DFT results

## orthorhombic Au10CaSr (#47)
r2SCAN results
shear elastic modulus: 27.9 GPa
modulus of elasticity in tension: 77.0 GPa
Poisson's ratio ν: 0.38
crystal density: 13.8 g/cm3
hydrostatic bulk modulus: 106 GPa
A^U: 0.27

## glauberite sodium calcium sulfate
r2SCAN results
single-crystal elastic constant C46: 0.9 GPa